DFT results

According to r2SCAN meta-GGA, Ga3AuLa2 (Pmm2) has a unit cell volume (6 atoms) of 145.4 Å³ and a volume per atom of 24.23 Å³.
At the r2SCAN meta-GGA level, InSr2 (Pnma) shows a unit cell volume of 472.4 Å³ and a number of atoms in the cell of 12.
At the r2SCAN+rVV10 level, YTlSSe (P-6m2) shows a unit cell volume of 216.7 Å³ and a number of formula units Z of 2.
According to GGA-PBEsol, Pb2InNbO6 (Amm2) has a unit cell volume of 286.5 Å³, a number of formula units Z of 2 and a volume per atom of 14.33 Å³.
According to GGA-PBEsol, CoNb4 (Fmmm) has a unit cell volume of 320.1 Å³ and a number of atoms in the cell of 20.
According to MACE-MPA-0 (machine-learned potential), InAlSc2Y4N8 (P1) has a unit cell volume of 212.3 Å³ and a number of formula units Z of 1.
According to WC, epsilon-FeSi-type NiSi has a unit cell volume (Z = 4) of 89.74 Å³.
According to PET-MAD-S 1.6 (machine-learned potential), Nb4InC2P (P-6m2) has a unit cell volume (Z = 1) of 118.6 Å³ and a volume per atom of 14.82 Å³.
According to r2SCAN meta-GGA, In3Pd2IrMg3 (P-62m) has a unit cell volume (9 atoms) of 166.4 Å³ and a volume per atom of 18.49 Å³.
According to optB86b-vdW, NiNa2H4 (I4/mmm) has a unit cell volume of 135.2 Å³ and a number of atoms in the cell of 14.
At the PET-OMat-S (machine-learned potential) level, Ru2SrAs2 (I4/mmm) shows a unit cell volume of 202.1 Å³ and a number of formula units Z of 2.
According to r2SCAN meta-GGA, PuCe3Li3S8 (R-3m) has a unit cell volume (hexagonal axes) of 1064 Å³ and a number of formula units Z of 3.
According to r2SCAN+rVV10, RhTeI (R3m) has a unit cell volume (hexagonal axes, Z = 3) of 250.6 Å³.
At the r2SCAN meta-GGA level, CsHf12N15 (P-62m) shows a unit cell volume of 422.8 Å³ and a number of formula units Z of 1.
At the EAM (force field) level, PtAu2 (Cmcm) shows a unit cell volume of 195.1 Å³ and a number of formula units Z of 4.
At the GGA-PBE level, CdGeS2 (I4/mcm) shows a unit cell volume of 485.8 Å³ and a number of formula units Z of 4.
At the r2SCAN meta-GGA level, In2YN3 (Cmc21) shows a unit cell volume of 392.6 Å³ and a number of atoms in the cell of 24.
At the GGA-PBEsol level, Lu2O2Te (Pmmn) shows a unit cell volume (10 atoms) of 187.9 Å³.
According to r2SCAN meta-GGA, InPO4 (Cmmm) has a unit cell volume of 119.5 Å³ and a number of formula units Z of 2.
At the HSE06 hybrid DFT level, RbCsGeCl3Br (Amm2) shows a unit cell volume (28 atoms) of 975.5 Å³ and a volume per atom of 34.84 Å³.
At the MS-B86bl level, InAgMg2Se4 (I-42m) shows a unit cell volume of 444.6 Å³, a number of atoms in the cell of 16 and a volume per atom of 27.79 Å³.
According to r2SCAN meta-GGA, Cs2CaPbBr6 (Fm-3m) has a unit cell volume of 1587 Å³ and a number of formula units Z of 4.
According to SevenNet-0+D3(BJ) (machine-learned potential), In2GeSiO7 (Cm) has a unit cell volume of 279.4 Å³, a number of atoms in the cell of 22 and a volume per atom of 12.70 Å³.
According to r2SCAN+rVV10, SnAg4Se5 (P21/c) has a unit cell volume (40 atoms) of 883.2 Å³.
According to vdW-DF3-opt2, CaIrAu (Imma) has a unit cell volume of 230.4 Å³, a number of formula units Z of 4 and a volume per atom of 19.20 Å³.
According to r2SCAN+rVV10, C14H17N3S (P-1) has a unit cell volume of 650.3 Å³ and a number of formula units Z of 2.
According to r2SCAN+D4, Y2TeI4 (P21/m) has a unit cell volume (14 atoms) of 542.1 Å³.
According to LAK, orthorhombic perovskite NbRbO3 has a unit cell volume (10 atoms) of 143.8 Å³.
According to r2SCAN meta-GGA, LuGe (Cmcm) has a unit cell volume of 168.6 Å³, a number of formula units Z of 4 and a volume per atom of 21.07 Å³.
According to r2SCAN meta-GGA, YAP (AlYO3) has a unit cell volume (Z = 4) of 203.5 Å³.
At the GGA-PBEsol level, SnSc2MgN4 (I-42m) shows a unit cell volume (16 atoms) of 225.9 Å³ and a volume per atom of 14.12 Å³.
According to GGA-PBEsol, TlMg2Ba (Fm-3m) has a unit cell volume (16 atoms) of 444.1 Å³.